Q: What does r²SCAN+rVV10 give for Sn2CaSe4 [Cmcm]?
A: The energy above hull (E_hull) is 84 meV/atom, the E_coh per atom is 3.76 eV per atom, the Fermi-level density of states is 0.25 per eV per atom, the band value of the electronic specific heat coefficient is 4.20 mJ/(mol K²), the D_calc is 5.43 g/cm3 and the DFT+SOC formation energy is -0.905 eV per atom.

Q: What does r²SCAN+rVV10 give for NaBaAg2Te4 [I4mm]?
A: The energy above hull (E_hull) is 11 meV/atom, the E_coh per atom is 3.26 eV per atom, the Fermi-level density of states is 0.21 per eV per atom, the band value of the electronic specific heat coefficient is 4.00 mJ/(mol K²), the D_calc is 6.34 g/cm3 and the DFT+SOC formation energy is -0.792 eV per atom.

Q: What does r2SCAN give for Al2GaAgSc4 [R-3m]?
A: The energy above hull (E_hull) is 45 meV/atom, the E_coh per atom is 4.07 eV per atom, the Fermi-level density of states is 0.71 per eV per atom, the band value of the electronic specific heat coefficient is 13.36 mJ/(mol K²) and the D_calc is 4.39 g/cm3.

Q: What does r2SCAN give for HfSrAs2 [R-3m]?
A: The energy above hull (E_hull) is 0.0 meV/atom, the E_coh per atom is 4.80 eV per atom, the Fermi-level density of states is 0.10 per eV per atom, the band value of the electronic specific heat coefficient is 0.92 mJ/(mol K²), the D_calc is 7.01 g/cm3 and the DFT+SOC formation energy is -1.328 eV per atom.

Task: estimate the r2SCAN result for Cd4AuPdLi2 [P4/mmm].
Answer: energy above hull (E_hull) 0.0 meV/atom, E_coh per atom 2.26 eV per atom, Fermi-level density of states 0.28 per eV per atom, band value of the electronic specific heat coefficient 5.28 mJ/(mol K²), D_calc 9.06 g/cm3 and DFT+SOC formation energy -0.392 eV per atom

Task: estimate the r²SCAN+rVV10 result for Sc2PTe2 [R-3m].
Answer: energy above hull (E_hull) 125 meV/atom, E_coh per atom 4.69 eV per atom, Fermi-level density of states 0.47 per eV per atom, band value of the electronic specific heat coefficient 5.55 mJ/(mol K²), D_calc 4.94 g/cm3 and DFT+SOC formation energy -1.297 eV per atom

Task: estimate the r2SCAN result for In2Nb5 [C2/m].
Answer: energy above hull (E_hull) 56 meV/atom, E_coh per atom 5.31 eV per atom, Fermi-level density of states 0.88 per eV per atom, band value of the electronic specific heat coefficient 14.49 mJ/(mol K²) and D_calc 8.66 g/cm3

Task: estimate the r2SCAN result for Ru3Ta [Imm2].
Answer: energy above hull (E_hull) 103 meV/atom, E_coh per atom 6.88 eV per atom, Fermi-level density of states 0.60 per eV per atom, band value of the electronic specific heat coefficient 5.68 mJ/(mol K²), D_calc 13.85 g/cm3 and DFT+SOC formation energy -0.169 eV per atom

Task: estimate the r2SCAN result for Au5Cu2Pd2 [P-1].
Answer: energy above hull (E_hull) 23 meV/atom, E_coh per atom 3.76 eV per atom, Fermi-level density of states 0.28 per eV per atom, band value of the electronic specific heat coefficient 6.03 mJ/(mol K²), D_calc 15.56 g/cm3 and DFT+SOC formation energy -0.092 eV per atom

Q: What does r2SCAN give for CsCmO3 [Pm-3m]?
A: The energy above hull (E_hull) is 101 meV/atom, the E_coh per atom is 4.78 eV per atom, the Fermi-level density of states is 0.76 per eV per atom, the band value of the electronic specific heat coefficient is 2.15 ×10⁻⁴ k_B/K per atom, the D_calc is 8.41 g/cm3 and the total magnetization is 5 μB per formula unit.

Q: What does r2SCAN give for Sn2GaBa [P21/m]?
A: The energy above hull (E_hull) is 37 meV/atom, the E_coh per atom is 3.36 eV per atom, the Fermi-level density of states is 0.25 per eV per atom, the band value of the electronic specific heat coefficient is 2.36 mJ/(mol K²), the D_calc is 6.06 g/cm3 and the DFT+SOC formation energy is -0.514 eV per atom.

Task: estimate the r2SCAN result for Ti3BBi [Cmcm].
Answer: energy above hull (E_hull) 88 meV/atom, E_coh per atom 4.92 eV per atom, Fermi-level density of states 0.68 per eV per atom, band value of the electronic specific heat coefficient 8.00 mJ/(mol K²), D_calc 7.23 g/cm3 and DFT+SOC formation energy -0.401 eV per atom

Q: What does r2SCAN give for YRu2GeC [Cmcm]?
A: The energy above hull (E_hull) is 0.0 meV/atom, the E_coh per atom is 6.20 eV per atom, the Fermi-level density of states is 0.47 per eV per atom, the band value of the electronic specific heat coefficient is 5.50 mJ/(mol K²) and the D_calc is 8.02 g/cm3.

Q: What does r2SCAN give for PtNi8LaCa2 [R-3m]?
A: The energy above hull (E_hull) is 7 meV/atom, the E_coh per atom is 4.57 eV per atom, the Fermi-level density of states is 0.60 per eV per atom, the band value of the electronic specific heat coefficient is 16.9 mJ/(mol K²), the D_calc is 8.18 g/cm3 and the DFT+SOC formation energy is -0.319 eV per atom.

Q: What does r2SCAN give for La2Pd2AsP [P-6m2]?
A: The energy above hull (E_hull) is 7 meV/atom, the E_coh per atom is 5.13 eV per atom, the Fermi-level density of states is 0.14 per eV per atom, the band value of the electronic specific heat coefficient is 2.04 mJ/(mol K²) and the D_calc is 7.57 g/cm3.

Q: What does r2SCAN give for Zr5S4 [I4/m]?
A: The energy above hull (E_hull) is 210 meV/atom, the E_coh per atom is 5.92 eV per atom, the Fermi-level density of states is 0.71 per eV per atom, the band value of the electronic specific heat coefficient is 15.03 mJ/(mol K²) and the D_calc is 5.24 g/cm3.

Q: What does r²SCAN+rVV10 give for La4NSe2S [P2/m]?
A: The energy above hull (E_hull) is 37 meV/atom, the E_coh per atom is 5.90 eV per atom, the Fermi-level density of states is 0.44 per eV per atom, the band value of the electronic specific heat coefficient is 8.40 mJ/(mol K²) and the D_calc is 6.34 g/cm3.

Task: estimate the r2SCAN result for Al6Ga5Ag [C2/m].
Answer: energy above hull (E_hull) 90 meV/atom, E_coh per atom 3.14 eV per atom, Fermi-level density of states 0.35 per eV per atom, band value of the electronic specific heat coefficient 10.0 mJ/(mol K²) and D_calc 5.17 g/cm3

Q: What does r2SCAN give for Ag2ScY2 [P4/mbm]?
A: The energy above hull (E_hull) is 62 meV/atom, the E_coh per atom is 3.80 eV per atom, the Fermi-level density of states is 0.97 per eV per atom, the band value of the electronic specific heat coefficient is 11.40 mJ/(mol K²) and the D_calc is 5.85 g/cm3.

Q: What does r2SCAN give for AlZn2CuY4 [R-3m]?
A: The energy above hull (E_hull) is 25 meV/atom, the E_coh per atom is 3.72 eV per atom, the Fermi-level density of states is 0.71 per eV per atom, the band value of the electronic specific heat coefficient is 13.44 mJ/(mol K²) and the D_calc is 5.34 g/cm3.

Q: What does r2SCAN give for Sc3MnB7 [Cmcm]?
A: The energy above hull (E_hull) is 8 meV/atom, the E_coh per atom is 6.15 eV per atom, the Fermi-level density of states is 0.30 per eV per atom, the band value of the electronic specific heat coefficient is 7.7 mJ/(mol K²) and the D_calc is 4.09 g/cm3.

Task: estimate the r2SCAN result for TiNb3Mo [Cm].
Answer: energy above hull (E_hull) 27 meV/atom, E_coh per atom 5.96 eV per atom, Fermi-level density of states 1.12 per eV per atom, band value of the electronic specific heat coefficient 13.15 mJ/(mol K²) and D_calc 8.14 g/cm3

When Ni2O3 (phase not stated) is measured, the density is 4.83 g/cm³.
Q: What does r²SCAN+U give for bixbyite-type dinickel trioxide (Ni2O3)?
A: The energy above hull (E_hull) is 81 meV/atom, the Fermi-level density of states is 0.28 per eV per atom, the band value of the electronic specific heat coefficient is 3.25 mJ/(mol K²) and the D_calc is 5.81 g/cm3.

Q: What does r2SCAN give for GaZr3P [Cmcm]?
A: The energy above hull (E_hull) is 81 meV/atom, the E_coh per atom is 5.59 eV per atom, the Fermi-level density of states is 0.51 per eV per atom, the band value of the electronic specific heat coefficient is 6.05 mJ/(mol K²) and the D_calc is 6.16 g/cm3.

Task: estimate the r2SCAN result for TiCo5Ga4 [P4/mmm].
Answer: energy above hull (E_hull) 61 meV/atom, E_coh per atom 4.22 eV per atom, Fermi-level density of states 0.28 per eV per atom, band value of the electronic specific heat coefficient 6.7 mJ/(mol K²) and D_calc 8.60 g/cm3

Q: What does r2SCAN give for Au3Sr2Si [Pmm2]?
A: The energy above hull (E_hull) is 31 meV/atom, the E_coh per atom is 3.82 eV per atom, the Fermi-level density of states is 0.37 per eV per atom, the band value of the electronic specific heat coefficient is 5.28 mJ/(mol K²), the D_calc is 8.87 g/cm3 and the DFT+SOC formation energy is -0.736 eV per atom.

Q: What does r2SCAN give for Pd8Sr3Ba [R3m]?
A: The energy above hull (E_hull) is 7 meV/atom, the E_coh per atom is 4.00 eV per atom, the Fermi-level density of states is 0.29 per eV per atom, the band value of the electronic specific heat coefficient is 8.2 mJ/(mol K²) and the D_calc is 8.43 g/cm3.

Task: estimate the r²SCAN+rVV10 result for BiBeNb [Cmcm].
Answer: energy above hull (E_hull) 8 meV/atom, E_coh per atom 4.57 eV per atom, Fermi-level density of states 0.34 per eV per atom, band value of the electronic specific heat coefficient 2.43 mJ/(mol K²), D_calc 8.83 g/cm3 and DFT+SOC formation energy -0.154 eV per atom

Q: What does r2SCAN give for CuSc5 [C2/m]?
A: The energy above hull (E_hull) is 75 meV/atom, the E_coh per atom is 4.03 eV per atom, the Fermi-level density of states is 0.98 per eV per atom, the band value of the electronic specific heat coefficient is 13.86 mJ/(mol K²) and the D_calc is 3.56 g/cm3.

Task: estimate the r2SCAN result for YPdGa4 [Cmcm].
Answer: energy above hull (E_hull) 26 meV/atom, E_coh per atom 3.88 eV per atom, Fermi-level density of states 0.26 per eV per atom, band value of the electronic specific heat coefficient 3.66 mJ/(mol K²) and D_calc 7.29 g/cm3

Q: What does r2SCAN give for Pt5Fe4W [P4/mmm]?
A: The energy above hull (E_hull) is 11 meV/atom, the E_coh per atom is 5.82 eV per atom, the Fermi-level density of states is 0.57 per eV per atom, the band value of the electronic specific heat coefficient is 13.4 mJ/(mol K²), the D_calc is 16.16 g/cm3 and the DFT+SOC formation energy is -0.299 eV per atom.

Q: What does r2SCAN give for TiCuRbSe2S [Cmcm]?
A: The energy above hull (E_hull) is 36 meV/atom, the E_coh per atom is 4.08 eV per atom, the Fermi-level density of states is 0.09 per eV per atom, the band value of the electronic specific heat coefficient is 1.26 mJ/(mol K²) and the D_calc is 4.70 g/cm3.